DFT results

formula, symmetry, case, method, remark, result
sudovikovite (PtSe₂), -, +1.5% shear strain between [11-20] and [0001], rVV10, -, lowest Γ-point phonon frequency excluding acoustic modes (imaginary reported as negative) 151.2 1/cm
BaMgTe₂O₇, Ama2, -, r²SCAN, without LO-TO splitting, top zone-centre optical mode 803 1/cm
YNiF₅, C2/c, -, r²SCAN+U, -, shear modulus of elasticity 39.0 GPa; E-modulus 104 GPa; Poisson's ratio ν 0.33; calculated density 4.03 g cm⁻³; bulk modulus of elasticity 99.5 GPa; A^U 3.4
Ca₆Se₅, C2/m, -, r²SCAN+rVV10 shifted to the HSE06 gap, -, calculated energy difference ΔE (absorption onset minus band gap) 0.23 eV; direct absorption edge (α = 10 μm⁻¹) 1.59 eV; 589 nm absorption coefficient due to k-conserving transitions 20 per μm; η_max of an ideal 0.5 μm thick solar cell (direct transitions only) 24.0 %
Ag₂TeSe₂S, Cc, electron transport, r²SCAN + SOC, "The undoped crystal's own electrons and holes change the coefficient by 10 μV/K or more up to 10¹⁹ per cm³ at 900 K, and the second set's often at heavier doping and lower temperature too. Those values hang on the gap, and on giving electrons and holes the same relaxation time. r2SCAN usually makes a gap too narrow. HSE06 gives these bands a gap of 1.24 eV", "Seebeck coefficient (1e+18 cm⁻³ doping, 600 K) -601 μV K⁻¹; Seebeck coefficient (1e+19 cm⁻³ doping, 600 K) -414 μV K⁻¹; Seebeck coefficient (1e+20 cm⁻³ doping, 600 K) -233 μV K⁻¹; Seebeck coefficient (1e+21 cm⁻³ doping, 600 K) -90 μV K⁻¹"
Ba(AsF₆)F, P1̄, -, r²SCAN, -, energy separation ΔE to the next valence band 0.18 eV
NaLiSrSiO₄, I4̄, -, HSE06, -, calculated band gap 6.39 eV
Li₂SrCeF₈, I4̄, -, r²SCAN, -, Li–F nearest-neighbor distance 1.89 Å; Ce–F nearest-neighbor distance 2.25 Å; Sr–F nearest-neighbor distance 2.45 Å
Ca2GeSe4, Pnma, -, r²SCAN+rVV10, -, Ge 4s orbital occupancy per atom 1.3; centre of gravity of the occupied Ge 4s states with respect to the top of the valence band -9.10 eV; Ge 4p orbital occupancy per atom 2.2; Se 4p orbital occupancy per atom 4.9; centre of gravity of the occupied Se 4p states with respect to the top of the valence band -1.49 eV
AgVTeO₅, P2₁/c, "(010)-oriented surface, outermost layer Ag (out of AgO), subsurface O (out of AgO), O, V, O, Te, O and O", r²SCAN, -, E_surf 0.38 J m-2
Cs3RbCa2F9, P-3m1, -, r²SCAN, -, Ca–F nearest-neighbor distance 2.22 Å; Rb–F nearest-neighbor distance 2.62 Å; Cs–F nearest-neighbor distance 3.30 Å
V₂W₂Al, C2/m, -, r²SCAN, -, second-order elastic constant C44 108 GPa; second-order elastic constant C55 87.9 GPa; second-order elastic constant C66 105 GPa; second-order elastic constant C15 -22.5 GPa; second-order elastic constant C25 28.5 GPa
LiBa₂AuBi₂, P6̄m2, -, HSE06, -, calculated band gap in the presence of spin-orbit coupling 0.11 eV
Cu2Ga2Te3Se, C2, -, GW (G0W0 from r²SCAN), -, quasiparticle residue at the top of the valence band 0.72; QP renormalization factor Z_CBM 0.77
Dy₂O₃(110)/Cs₂PbCl₆(110) junction, -, -, r²SCAN+rVV10, -, W_sep 0.37 J m-2; minimum interfacial distance 2.73 Å; potential step due to the interface dipole -1.03 eV
CuInSiTe₄, I4̄, -, r²SCAN and r²SCAN+rVV10, -, refractive index for light polarized perpendicular to the c axis 3.124; index of refraction for c-polarized light 3.126
In₅IBr₄, C2/m, -, r²SCAN+rVV10, -, hole mass 8° off the a-axis 0.20 m₀; hole effective mass along [010] 0.28 m₀; hole effective mass at 8° from the normal to the ab plane 3.3 m₀
LiLa₂VO₆, P1̄, -, r²SCAN, -, mean Bader basin volume V_Bader of Li 3.0 Å³; mean Bader basin volume V_Bader of La 18.7 Å³; mean Bader basin volume V_Bader of V 7.3 Å³; mean Bader basin volume V_Bader of O 15.3 Å³
Nd₂MgCu₂, P4/mbm, -, r²SCAN, -, Cu NQCC (absolute value) 23.7 MHz; highest NQR transition frequency for Cu 12.2 MHz
Ta₃WO₈, I4/mmm, -, SevenNet-l3i5 (machine-learned potential), -, mean atomic volume 10.6 Å^3/atom
Zr₅Te, C2/m, -, r²SCAN, -, second-order elastic constant C11 117 GPa; second-order elastic constant C12 97.7 GPa; second-order elastic constant C13 72.3 GPa; second-order elastic constant C22 142 GPa; second-order elastic constant C23 56.6 GPa; second-order elastic constant C33 153 GPa
NdTe, Fm-3m, -, r²SCAN+rVV10, -, F_vib including zero-point energy at 50 K 17 meV atom⁻¹; F_vib including zero-point energy at 100 K 8 meV atom⁻¹; F_vib including zero-point energy at 200 K -23 meV atom⁻¹; F_vib including zero-point energy at 298 K -66 meV atom⁻¹; F_vib including zero-point energy at 600 K -242 meV atom⁻¹; F_vib including zero-point energy at 1000 K -536 meV atom⁻¹
a-Ge₁₃Sb₅₇Se₃₀, -, -, r²SCAN+rVV10, a learned potential made the glass, harmonic heat capacity at 100 K 0.188 J g⁻¹ K⁻¹; harmonic heat capacity at 150 K 0.215 J g⁻¹ K⁻¹; harmonic heat capacity at 200 K 0.226 J g⁻¹ K⁻¹; harmonic heat capacity at 250 K 0.232 J g⁻¹ K⁻¹; harmonic heat capacity at 300 K 0.235 J g⁻¹ K⁻¹; harmonic heat capacity at 400 K 0.239 J g⁻¹ K⁻¹
Ga₅P₃Te₃, Pc, -, r²SCAN+rVV10, -, total magnetic moment per atom 0.00 μB/atom